Calculated properties

Formula & Space group & Functional & Pa spin moment magnitude (with SOC, without 4f moments) [Bohr magnetons] & net spin magnetic moment with spin-orbit coupling, excluding 4f moments [μB per formula unit] \\
\hline
Tl$_3$Er$_3$PaS$_8$ & #166 & r²SCAN+rVV10 & 0.85 & 0.06 \\